DFT results

| Compound | Symmetry | Case | Method | Remark | Result |
|---|---|---|---|---|---|
| FeB | P-6m2 | +2.25% (11-20) biaxial strain, out-of-plane dimension fixed | hybrid DFT (HSE06) | - | average DOS within approximately ±0.2 eV of the Fermi level 0.284 states/eV per atom; mean Fermi velocity ⟨vF⟩ 5.509 10⁵ m/s; E(ε) − E(0) 19.73 meV/atom; half-trace of the in-plane stress tensor (compression negative) 17.07 GPa |
| Ni7Ge | P-6m2 | +2.4% (0001) biaxial strain | rVV10 | - | average DOS within approximately ±0.2 eV of the Fermi level 1.649 states/eV per atom; spin polarization P close to the Fermi level -67.20 %; largest single-site spin moment (m_max) 0.661 μ_B; E(ε) − E(0) 12.50 meV/atom; half-trace of the in-plane stress tensor (compression negative) 6.834 GPa |
| Nb3Sb | Pm-3n | at 8 GPa | DFT (r2SCAN) | doubtful | average DOS within approximately ±0.2 eV of the Fermi level 0.495 states/eV per atom |
| CmNi2 | Fd-3m | - | TM | - | average DOS within approximately ±0.2 eV of the Fermi level 0.460 states/eV per atom; largest single-site spin moment (m_max) 6.622 μ_B |
| VRh3 | Pm-3m | - | DFT-LDA | - | average DOS within approximately ±0.2 eV of the Fermi level 0.615 states/eV per atom; mean Fermi velocity ⟨vF⟩ 4.788 10⁵ m/s |
| MgHf3C4 | Pm-3m | - | DFT (PBEsol) | - | average DOS within approximately ±0.2 eV of the Fermi level 0.594 states/eV per atom; G_VRH 116.6 GPa; polycrystalline Young's modulus (Hill) 294.6 GPa; C11 423.4 GPa; C12 99.80 GPa; C44 93.39 GPa |
| Pt3AuSi6 | R-3m | - | hybrid DFT (HSE06) | - | average DOS within approximately ±0.2 eV of the Fermi level 0.144 states/eV per atom |
| V2Co2Zn | P4/mbm | (101) surface, 9.9 Å film | BEEF-vdW | - | average DOS within approximately ±0.2 eV of the Fermi level 1.085 states/eV per atom |
| SrPd2AsP3 | Imm2 | +0.8% (010) biaxial strain | DFT (r2SCAN) | - | average DOS within approximately ±0.2 eV of the Fermi level 0.184 states/eV per atom; E(ε) − E(0) 1.474 meV/atom; half-trace of the in-plane stress tensor (compression negative) 1.361 GPa |
| PdPt5 | C2/m | - | BEEF-vdW | - | average DOS within approximately ±0.2 eV of the Fermi level 1.985 states/eV per atom |
| In4NPSb2 | P3m1 | constrained to the In4NPAs2 lattice | DFT (r2SCAN) | - | average DOS within approximately ±0.2 eV of the Fermi level 0.124 states/eV per atom |
| C15 CaIr2 | - | - | DFT (r2SCAN) | - | average DOS within approximately ±0.2 eV of the Fermi level 0.901 states/eV per atom |
| Hf2CAs | R3m | - | DFT (PBEsol) | - | average DOS within approximately ±0.2 eV of the Fermi level 0.601 states/eV per atom; mean Fermi velocity ⟨vF⟩ 4.034 10⁵ m/s; G_VRH 74.98 GPa; polycrystalline Young's modulus (Hill) 197.3 GPa; C11 228.7 GPa; C12 143.0 GPa |
| Ti2CoNiSi2 | R3m | +3% (0001) biaxial strain | hybrid DFT (HSE06) | doubtful: the average over energy may be far from the value at the Fermi level itself, and can even change the other way | average DOS within approximately ±0.2 eV of the Fermi level 0.559 states/eV per atom |
| Fe2PtPdNi2 | P4/mmm | (101) surface, 5.1 Å film | hybrid DFT (HSE06) | - | average DOS within approximately ±0.2 eV of the Fermi level 0.403 states/eV per atom; spin polarization P close to the Fermi level -29.64 %; largest single-site spin moment (m_max) 3.475 μ_B |
| Ni2AgSn6 | C2/m | +1.5% biaxial strain in the (001) plane | DFT (r2SCAN) | - | average DOS within approximately ±0.2 eV of the Fermi level 0.453 states/eV per atom; E(ε) − E(0) 1.738 meV/atom; half-trace of the in-plane stress tensor (compression negative) 0.865 GPa |
| La2PTe | R-3m | - | hybrid DFT (HSE06) | - | average DOS within approximately ±0.2 eV of the Fermi level 0.363 states/eV per atom; mean Fermi velocity ⟨vF⟩ 6.203 10⁵ m/s; G_VRH 38.85 GPa; polycrystalline Young's modulus (Hill) 97.75 GPa; C11 116.1 GPa; C12 34.03 GPa |
| Sc4SbTe4 | C2/m | uniaxially strained by +2% along [001], zero transverse strain | DFT (PBEsol) | - | average DOS within approximately ±0.2 eV of the Fermi level 0.313 states/eV per atom; E(ε) − E(0) 2.557 meV/atom; uniaxial stress (+ tensile, − compressive) 1.491 GPa |
| CoRhCl6 | R-3 | under 3 GPa | DFT-LDA | - | average DOS within approximately ±0.2 eV of the Fermi level 1.125 states/eV per atom; spin polarization P close to the Fermi level -27.51 %; largest single-site spin moment (m_max) 2.194 μ_B |
| Ag7Ga2 | P-3m1 | - | hybrid DFT (HSE06) | - | average DOS within approximately ±0.2 eV of the Fermi level 0.227 states/eV per atom |
| LaCd3Al2 | P6/mmm | - | DFT (r2SCAN) | - | average DOS within approximately ±0.2 eV of the Fermi level 0.526 states/eV per atom; orientationally averaged unscreened plasma frequency 4.761 eV; unscreened plasma energy in the basal plane 4.711 eV; intraband plasma frequency ωp (E ∥ c) 4.860 eV; direction-averaged resistivity scaling figure of merit (ρ0λ) 14.48 10⁻¹⁶ Ω m²; resistivity–mean free path product in the basal plane 14.54 10⁻¹⁶ Ω m² |
| TaMnIrNi | Pmmm | - | DFT (r2SCAN) | - | average DOS within approximately ±0.2 eV of the Fermi level 0.501 states/eV per atom; mean Fermi velocity ⟨vF⟩ 4.158 10⁵ m/s; spin polarization P close to the Fermi level -74.45 %; largest single-site spin moment (m_max) 3.172 μ_B |
| SrIr2In2 | I4/mmm | - | DFT (PBEsol) | - | average DOS within approximately ±0.2 eV of the Fermi level 0.461 states/eV per atom; G_VRH 31.87 GPa; polycrystalline Young's modulus (Hill) 87.11 GPa; C11 150.4 GPa; C12 64.85 GPa; C13 98.20 GPa |
| PdRh2Pt | I-4m2 | - | DFT (PBEsol) | - | average DOS within approximately ±0.2 eV of the Fermi level 1.659 states/eV per atom; mean Fermi velocity ⟨vF⟩ 3.277 10⁵ m/s; G_VRH 116.6 GPa; polycrystalline Young's modulus (Hill) 306.0 GPa; C11 388.7 GPa; C12 214.4 GPa |
| TiIrO4(110) surface | I41md | 6.9 Å thin film | DFT (r2SCAN) | - | average DOS within approximately ±0.2 eV of the Fermi level 0.581 states/eV per atom |
| BaMn2Sn2 | I4/mmm | under +1.5% shear between [100] and [001] | optB86b-vdW | - | average DOS within approximately ±0.2 eV of the Fermi level 0.393 states/eV per atom; largest single-site spin moment (m_max) 3.693 μ_B |
| Hf3TaNi2 | Fmm2 | - | HSEsol | - | average DOS within approximately ±0.2 eV of the Fermi level 0.582 states/eV per atom |
| Ag4Pt4Bi | I4/mmm | - | DFT (r2SCAN) | - | average DOS within approximately ±0.2 eV of the Fermi level 0.481 states/eV per atom |
| PtCu5(001) surface | P2/m | 6.2 Å thin film | DFT (PBEsol) | - | average DOS within approximately ±0.2 eV of the Fermi level 0.419 states/eV per atom |
| NpOSe | P4/nmm | - | TASK | doubtful | average DOS within approximately ±0.2 eV of the Fermi level 0.902 states/eV per atom; spin polarization P close to the Fermi level 99.01 % |
| MgAuSn2 | Cmcm | - | DFT-LDA | - | average DOS within approximately ±0.2 eV of the Fermi level 0.415 states/eV per atom |
| Ba2ScAuS6 | Fm-3m | - | DFT (r2SCAN) | - | average DOS within approximately ±0.2 eV of the Fermi level 0.536 states/eV per atom |